crystal & symmetry & theory & electron effective mass for density of states calculations [m_0] & CB effective density of states at 300 K [cm^-3] & gap to the next-higher conduction band [eV] & hole eff. mass [m_0] & density of states effective mass of holes [m_0] & effective density of states for holes at T = 300 K [cm^-3] \\
\hline
Rb$_3$KNa$_2$Br$_6$ & C2/m & r2SCAN+rVV10 & 0.37 & 5.6e+18 & 1.31 & 3.9 & 4.7 & 2.5e+20 \\
cadmium orthoborate (Cd$_3$(BO$_3$)$_2$) & Pnnm & r²SCAN & 0.38 & 5.8e+18 & 1.85 & 1.5 & 1.8 & 5.9e+19 \\
SrAl$_2$TiO$_6$ & C2/c & r²SCAN & 11 & 9.7e+20 & 0.00 & 10 & 12 & 1.1e+21 \\
BaPbO3 & Imma & r²SCAN & 0.54 & 9.9e+18 & 4.99 & 0.88 & 2.8 & 1.2e+20 \\